Calculated properties

compound, symmetry, theory, result
HgVCl2, P-3m1, HSE06, calculated band gap 2.04 eV
SnRhHf, #189, r2SCAN, interband ε2 (3 eV) 18; interband ε2 (5 eV) 12